Simulation summary

Calculations on MoMn2Ga (Fm-3m) with AM05 yield a calculated VBM–CBM gap of 0.00 eV.

With r2SCAN meta-GGA, we obtain for Si on Hf's site next to Si on Hf's site in monoclinic HfO2 (P21/c) (remark: some electrons of Si_Hf–Si_Hf(-4) may be the host's own; Si_Hf–Si_Hf(-4) may not be converged) a transition level (-4/-2) above Ev of 4.68 eV.

With r2SCAN+U+rVV10, we obtain for Rb2MnBrCl5 (I4mm) a ΔE to next VB (same spin) of 0.00 eV.

With r2SCAN with HSE06 band edges, we obtain for Bi replacing Pb in Pb4ZrTi3O12 (PZT 25/75) (I4mm) (Δμ at the growth limit of lowest defect ΔHf) (remark: further charges may be stable) a defect formation energy at the valence band maximum (q = +1) of -1.73 eV.

Calculations on Cu2TaNbO6 (C2/m) with r2SCAN+U with the gap of HSE06, with independent particles yield an extinction coefficient k of the film at 193 nm of 1.18 and a film RI at 193 nm of 2.23.

Calculations on Rb3K2TlF6 (C2/m) with r2SCAN meta-GGA yield a 44 component of the elastic stiffness tensor in Voigt notation of 24.9 GPa, a 55 component of the elastic stiffness tensor in Voigt notation of 12.6 GPa, a 66 component of the elastic stiffness tensor in Voigt notation of 11.1 GPa, a 15 component of the elastic stiffness tensor in Voigt notation of 6.5 GPa, a 25 component of the elastic stiffness tensor in Voigt notation of -3.6 GPa and a 35 component of the elastic stiffness tensor in Voigt notation of -3.1 GPa.

Calculations on a ZnGeAs2(110)/AlInP2(100) [zincblende (110)] stack with r2SCAN+rVV10 with dielectric-dependent hybrid r2SCAN band edges (remark: not checked against measurements) yield an Ev(ZnGeAs2) - Ev(AlInP2) of 0.83 eV and an Ec(ZnGeAs2) - Ec(AlInP2) of -0.56 eV.

With r2SCAN+rVV10, we obtain for Sn2GeO6 (P21/c) a ΔHf of -1.89 eV/atom.